Compound, Symmetry, Functional, Result
Pb2KCsO3, "C2, No. 5", DFT-r2SCAN, unit cell volume 692.7 Å³; number of formula units Z 4
rocksalt titanium carbide, -, r2SCAN+D4, unit cell volume (Z = 4) 80.48 Å³